DFT results

When molybdenum (110) on top of copper niobium selenide (100) is calculated with r2SCAN+rVV10 (remark: this method failed a lab check: work of separation), the separation work is 1.99 J m-2. We ran r2SCAN with HSE06 band edges on largely disordered CaMo on amorphous Al2O3 with 2 O/nm² between them (remark: a learned potential made the glass; doubtful) and found that its p-type Schottky barrier height is 5.202 eV. When Na3Ag3CoCl8 [R-3m] is calculated with DFT-HSE06, the calculated Eg^dir is 3.91 eV. When copper disulfide (100) on top of SrMg₂Bi₂ (0001) is calculated with r2SCAN+rVV10, the shortest nearest-neighbour distance across the interface is 2.49 Å. When monoclinic NbTe₂ (niobium telluride) [Cm] is calculated with vdW-DF3-opt2, the near-Fermi-level density of states (DOS, window half-width ≈ 0.4 eV) is 0.788 states/eV per atom. We ran SCAN+rVV10 on monoclinic Pb₆SSe₅ [C2/m] (remark: doubtful) and found that its harmonic average of the effective mass of holes over crystal directions is 0.119 m₀. When a Sb dopant on a Sn site in stannite Cu₂CdSnS₄ [I4̄2m] (optimal growth conditions for forming the defect) is calculated with r2SCAN with HSE06 band edges, the E_form at the VBM (q = +1) is 0.29 eV, the E_form at the VBM (q = 0) is 1.00 eV and the E_form at the VBM (q = -1) is 2.18 eV. We ran LC-ωPBE on rhombohedral Pb₃GeSe₄ [R3̄m] (keeping the Pb₃SnSe₄ lattice) and found that its calculated min. direct gap is 5.069 eV. When hexagonal LaCuSn intermetallic [P6₃/mmc] is calculated with DFT-r2SCAN, the temperature coefficient of resistivity at 300 K is 0.35 % per K, the ρ(77 K) is 6.5 uOhm cm, the current-weighted electron mean free path at 300 K is 22 nm, the Drude momentum relaxation time at 300 K is 36 fs, the electron thermal conductivity ke at 300 K (WF law) is 22 W m-1 K-1 and the Drude plasma frequency is 2.0 eV. We ran DFT-r2SCAN on tetragonal YHf₂Ga₄ intermetallic [I4/mmm] and found that its nearest-neighbour spacing d(Ga–Ga) is 2.63 Å, its dNN(Hf–Ga) is 2.87 Å and its dNN(Y–Ga) is 2.96 Å. When monoclinic Sn₂Te₅ (tin telluride) [C2/m] is calculated with evGW0 from r2SCAN, the Eg^dir (evGW₀) is 0.89 eV. When tetragonal Ru₂RhPt intermetallic [P4mm] is calculated with DFT-r2SCAN, the density of states at the Fermi level with spin-orbit coupling is 1.04 per eV per atom and the cohesive energy with SOC is 5.65 eV per atom.